First-principles data

Q: What does r²SCAN+U give for FeS2O6 (P-1)?
A: The ρ_calc is 2.76 g/cc and the energy relative to the most stable decomposition products is 71 meV/atom.

Q: What does r2SCAN meta-GGA give for Sc₃AlCrN₅ (R3m, no. 160)?
A: The ρ_calc is 4.62 g/cc, the energy relative to the most stable decomposition products is 87 meV/atom and the atomisation energy per atom is 6.04 eV per atom.

Q: What does r2SCAN meta-GGA give for V₈Tc (I4/mmm, no. 139)?
A: The ρ_calc is 7.01 g/cc, the energy relative to the most stable decomposition products is 3 meV/atom, the atomisation energy per atom is 4.96 eV per atom and the electronic DOS g(EF) is 1.26 per eV per atom.

In experiments on BaPuO3 (cubic, Pm-3m), the density is 8.52 g/cm³.
Q: What does r2SCAN meta-GGA give for BaPuO3 (Pnma)?
A: The ρ_calc is 8.47 g/cc, the energy relative to the most stable decomposition products is -25 meV/atom and the atomisation energy per atom is 6.10 eV per atom.